{"compound": "α-bismuth", "method": "HSE06+SOC", "thermoelectric power of the undoped crystal parallel to the a axis at 300 K [uV/K]": -64, "thermoelectric power of the undoped crystal parallel to the a axis at 600 K [uV/K]": -36, "thermoelectric power of the undoped crystal parallel to the a axis at 900 K [uV/K]": -9, "undoped c-axis Seebeck coefficient at 300 K [uV/K]": -108, "undoped c-axis Seebeck coefficient at 600 K [uV/K]": -84, "undoped c-axis Seebeck coefficient at 900 K [uV/K]": -68}